Task: estimate the r2SCAN result for tetragonal Nb2Cu (I4/mcm, no. 140).
Answer: conventional cell volume (Z = 4) 192.2 Å³

Q: What does r2SCAN give for monoclinic Ag2ZnGa6 (C2/m, no. 12)?
A: The conventional cell volume (18 atoms) is 319.0 Å³ and the volume per atom is 17.72 Å³.